DFT results

formula  symmetry  theory  remark  result
trigonal Au-Mn compound Au7Mn2  P-31m  DFT (PBEsol)  not the ground state  total magnetic moment 8.19 μB per formula unit
tetragonal Sm-Zn-In compound Sm5Zn4In  P4/mmm  DFT (r2SCAN)  4f moments left out; the magnetic order is undecided  total magnetic moment 0.28 μB per formula unit
Fe2Ga8AlIn  I4/m  DFT (PBEsol)  another spin order may be lower  total magnetization per formula unit 1.91 μ_B
Y2Ru2O7  Fd-3m  DFT (r2SCAN)  the magnetic order is undecided  magnetic moment 0.00 μB per formula unit
cubic Pu4As3P  Pm-3m  DFT (PBEsol)  another spin order may be lower  net magnetic moment 19.91 μB per formula unit
monoclinic niobium germanide NbGe6  P2_1/c  DFT (r2SCAN)  -  magnetic moment 0.00 μB/formula unit
orthorhombic K2Li2SiSe4  C222  DFT (r2SCAN)  -  total magnetic moment 0.00 μB per formula unit
rhombohedral palladium rhodium oxide PdRhO2  R-3m  r²SCAN+rVV10  -  total magnetic moment 0.00 μB per formula unit
monoclinic Mg2Cd3TeS4  P2_1  DFT (r2SCAN)  -  magnetic moment 0.00 μB per formula unit
rhombohedral Ir-Ni-Pt compound Ir2NiPt2  R-3m  optPBE-vdW  another spin order may be lower  net magnetic moment 0.56 μB/formula unit
tetragonal lanthanum technetium gallium carbide LaTc2Ga2C  P4/mmm  DFT (r2SCAN)  -  net magnetic moment 0.00 μB per formula unit
orthorhombic manganese iron sulfide MnFe2S4  Imma  DFT (r2SCAN)  -  magnetic moment per formula unit 4.53 μB
tetragonal cesium barium arsenide CsBaAs  P4/nmm  DFT (PBE)  -  total magnetic moment 0.00 μB per formula unit
trigonal Cs-Pb-Sn-Bi compound Cs2PbSnBi2  P3m1  hybrid DFT (HSE06)  -  net magnetic moment 0.00 μB per formula unit
NdCu2GeP  I4mm  DFT (r2SCAN)  another spin order may be lower  magnetic moment 3.43 μB/formula unit
orthorhombic indium iron iridium oxide InFeIr2O7  Imma  DFT (r2SCAN)  not the ground state; doubtful  magnetic moment 3.00 μB/formula unit
Ti4CrMoCo2  P4/mmm  DFT (LDA)  -  total magnetization per formula unit 0.00 μ_B
monoclinic hafnium titanium antimonide Hf2Ti3Sb2  C2/m  DFT (r2SCAN)  -  magnetic moment 0.00 μB per formula unit
orthorhombic Ru-Co compound RuCo  Cmmm  PW91  another spin order may be lower  net magnetic moment 2.19 μB/formula unit
tetragonal nickel hafnium nitride NiHfN2  P4/mmm  DFT (r2SCAN)  -  net moment per formula unit 0.00 μB
monoclinic Li2Fe2SeO6  C2/m  DFT (r2SCAN)  -  net moment per formula unit 0.00 μB
rhombohedral rubidium fluoride RbF3  R-3m  r²SCAN+rVV10  -  total spin moment 0.00 μB per formula unit
pyrite-type nickel disulphide  -  PBE+D3  D3 may have made this false; in its own antiferromagnetic order  total magnetic moment 0.00 μB/formula unit
rhombohedral In3GeTe4  R-3m  r²SCAN+rVV10  -  total spin moment 0.00 μB per formula unit